r2SCANh predicts that TiGa24Si7C8N24 in #8 has a conventional cell volume (128 atoms) of 1416 Å³.